Simulation summary

At the r2SCAN with HSE06 band edges level, Cr on Mg's site in Mg2Mo3O8 (space group P63mc) (site 2b at 1/3 2/3 0.44) (remark: further charges may be stable) shows an E_ZPL (hole capture, initial charge 0) of 2.34 eV, a lattice relaxation energy for hole capture by the 0 charge state of 0.23 eV, an average phonon energy for hole capture in charge state 0 of 81 meV, a lower bound on the HR factor for hole capture at charge 0 of 2.9, a classical activation barrier to radiationless hole capture at a centre of charge 0 of 4.83 eV and a free-to-bound emission peak (radiative hole capture, initial q = 0) of 2.11 eV.
At the DFT (r2SCAN) level, HfTa3Mn8 (space group P3m1, trigonal) (remark: doubtful) shows an enthalpy of formation of -0.09 eV per atom.
According to hybrid DFT (HSE06), a neutral Co vacancy (next to 6 Co, 2 Ru and 4 Ta) in Ta2Ru3Co3 (space group P4mm) (32-atom cell, from the pure elements) (remark: doubtful: it includes the strain energy of another functional's geometry) has a formation energy E_f of 1.96 eV.
At the DFT (r2SCAN) level, Sr2Cu2ZrSe5 (space group C2/m, monoclinic) shows a vibrational Helmholtz free energy at 50 K of 23 meV per atom, a vibrational Helmholtz free energy at 100 K of 17 meV per atom, a vibrational Helmholtz free energy at 200 K of -8 meV per atom, a vibrational Helmholtz free energy at 298 K of -45 meV per atom, a vibrational Helmholtz free energy at 600 K of -201 meV per atom and a vibrational Helmholtz free energy at 1000 K of -467 meV per atom.
At the r2SCAN with HSE06 band edges level, an O monovacancy (V_O) in Ba2HfTiO6 (space group P4mm, tetragonal) (site 1b, x/a = 0.5, y/b = 0.5, z/c = 0.96) (remark: further charges may be stable) shows a (+1/+2) thermodynamic transition level above the valence band edge of 3.37 eV and a (+1/+2) thermodynamic transition level below the conduction band edge of 0.68 eV.
According to DFT (r2SCAN), ZrV2Ni4As4 (space group Pm, monoclinic) has a maximum local spin magnetic moment μ_spin within a sphere of 1.78 μB.
According to r2SCAN+U, CaMnTi(PO4)3 (space group Cc) has a site-projected magnetic moment of Mn of 3.29 μB.
According to DFT (r2SCAN), Pr3Cu3Sb4 (space group I-43d, cubic) (remark: 4f levels left out) has an E above hull of 4 meV per atom, a density of 7.76 g/cm3 and a heat of formation with spin-orbit effects included of -0.882 eV per atom.
At the HSE06+SOC level, electrons in anti-Ruddlesden-Popper Ba4Sb2O shows a max. power factor/τ (T = 300 K) of 2.4 ×10¹⁰ W/(m K² s) and a max. power factor/τ (T = 600 K) of 6.5 ×10¹⁰ W/(m K² s).
According to r2SCAN with HSE06 band edges, a NbCr2/ZnO (10-10) Schottky contact (remark: this method failed its lab check) has an n-type Schottky barrier of -0.13 eV and a p-type Schottky barrier of 2.63 eV.
At the r2SCAN+rVV10 with HSE06 band edges level, R-3m Sb2Te3(0001) on Pnma SrH2(001) shows a valence band offset of Sb2Te3 with respect to SrH2 of 0.635 eV and a conduction band offset of Sb2Te3 with respect to SrH2 of -3.36 eV.
At the r2SCAN+rVV10 level, C13H10ClN3OS (space group P-1, triclinic) shows an E above hull of 263 meV per atom, a cohesive energy (E_coh) of 5.09 eV per atom and a density of 1.56 g/cm3.
At the DFT (r2SCAN) level, NiPtCuAl3 (space group Pmm2, orthorhombic) (P = 5 GPa) shows a mean atomic volume of 15.4 Å³/atom.
According to r2SCAN+rVV10 with HSE06 band edges, Pmc2_1 AlInN2 (100) [wurtzite (11-20)] on P6_3/mmc MoSe2 (0001) has a valence band offset of AlInN2 with respect to MoSe2 of -0.263 eV and a conduction band offset of AlInN2 with respect to MoSe2 of 0.851 eV.
At the DFT (r2SCAN) level, La4AuGa12 (space group Im-3m, cubic) shows an imaginary part of the dielectric constant due to interband transitions at 3 eV of 13 and an imaginary part of the dielectric constant due to interband transitions at 5 eV of 7.9.
At the r2SCAN+rVV10 level, CsCmS4 (space group P4/nbm, tetragonal) shows a total moment μ_tot of 0.00 μB per formula unit.
At the DFT (r2SCAN) level, a neutral Ni monovacancy (V_Ni) in NiPd3Si4 (space group P2_1/m, monoclinic) (under nickel-rich conditions) shows an E_f (unrelaxed) of 2.09 eV and a change in net magnetic moment of 0.0 μB.
At the r2SCAN+rVV10 level, Sr2GaBi4 (space group I4/mmm) shows an enthalpy of formation of -0.53 eV per atom.
According to DFT (r2SCAN), Ba2Bi3 (space group I-43d) has a bandwidth of hyperbolic dispersion of 0.00 eV, a metric chroma (C*) of 5, a L* value of 63, an a* (+ red, − green) of 5, a b* color value (+ yellow, − blue) of 1 and a smallest principal value of ħω_p of 1.42 eV.
According to DFT (r2SCAN), SRO (space group P6_3/mmc, hexagonal) has a mean-field ordering temperature of 524 K, a θCW of 303 K and a bandwidth of the spin-wave dispersion of 380 meV. Measurements on SrRuO3 (perovskite, Pnma) find a Curie-Weiss temperature of 161 K (magnetic susceptibility).
According to DFT (r2SCAN), the (111) facet of TaW (space group Pm-3m, cubic) (W-terminated, with Ta beneath and, on the other side, Ta-terminated, with W beneath) has an average surface formation energy of 3.53 J/m² and a tensile surface stress averaged over both faces and all in-plane directions of 1.5 N/m.
At the hybrid DFT (HSE06) level, CuZnW2O8 (space group P-1, triclinic) shows a computed electronic band gap of 3.33 eV.
At the r2SCAN+rVV10 level, the (001) facet of PrYbSe3 (space group Cmcm, orthorhombic) (PrSe-terminated, with Se beneath) shows a work function φ of 4.72 eV.
At the r2SCAN+rVV10 level, C12H15ClN4O7 (space group P-1) shows an E above hull of 197 meV per atom, a cohesive energy (E_coh) of 4.79 eV per atom and a density of 1.67 g/cm3.